DFT results

K2RuMoO6 (potassium ruthenium molybdenum oxide) (No. 123)
functional: r2SCAN
unit cell volume: 118.5 Å³
number of formula units Z: 1

K2Sr2CuO2(CO3)2 (No. 64)
functional: r2SCAN
unit cell volume (Z = 4): 805.2 Å³

w-AlN
functional: r2SCAN+rVV10
unit cell volume: 41.42 Å³
number of formula units Z: 2

PbTe (lead telluride) (No. 186)
functional: rev-vdW-DF2
unit cell volume (8 atoms): 294.7 Å³
volume per atom: 36.84 Å³